At the r²SCAN level, Ge4IrLa2Ni3 (P-4m2, #115) shows an elastic constant C11 of 215 GPa, an elastic constant C12 of 64.7 GPa, an elastic constant C13 of 101 GPa, an elastic constant C33 of 192 GPa, an elastic constant C44 of 81.5 GPa and an elastic constant C66 of 41.2 GPa.